Simulation summary

Na6CdSn2 intermetallic [C2/m, no. 12] by PET-OMat-S (machine-learned potential) -> volume of the unit cell 544.1 Å³, number of atoms in the cell 18
Ba4CuAgO8 [Cmmm] by r2SCAN -> volume of the unit cell 433.1 Å³, number of atoms in the cell 28
CsRbMgCd2Te4 [Pbam, no. 55] by r²SCAN+rVV10 -> unit cell volume 1322 Å³, number of atoms in the cell 36, volume per atom 36.73 Å³
sodium cadmium chloride (Na2CdCl4) [Pbam, no. 55] by r²SCAN+rVV10 -> unit cell volume 321.7 Å³, number of formula units Z 2, volume per atom 22.98 Å³
RhPdZnAl intermetallic [P4mm, no. 99] by HSE06 -> volume of the conventional unit cell 54.59 Å³, number of formula units Z 1, volume per atom 13.65 Å³
NaSeO4 [P-1, no. 2] by MACE-MPA-0+D3(BJ) (machine-learned potential) -> cell volume 172.9 Å³, number of atoms in the cell 12
AlBP2 [P3m1, no. 156] by PET-MAD-S 1.6 (machine-learned potential) -> conventional cell volume 63.78 Å³, number of formula units Z 1
Au4NF [I-4m2, no. 119] by PET-MAD-S 1.6 (machine-learned potential) -> cell volume V 203.7 Å³, number of formula units Z 2, volume per atom 16.98 Å³
V12IrRh3 intermetallic [Fm-3, no. 202] by MACE-MPA-0 (machine-learned potential) -> unit cell volume (64 atoms) 858.5 Å³
MnFe2(PO4)2·2H2O [P-1, no. 2] by r²SCAN+U -> unit cell volume 176.9 Å³, number of formula units Z 1
Cu2MgSiSe2Te2 [Fmm2, no. 42] by r2SCAN -> cell volume V (Z = 4) 791.0 Å³, volume per atom 24.72 Å³
TiZr2Pt intermetallic [Ama2, no. 40] by PET-OMAD-S (machine-learned potential) -> volume of the unit cell 290.5 Å³, number of atoms in the cell 16, volume per atom 18.15 Å³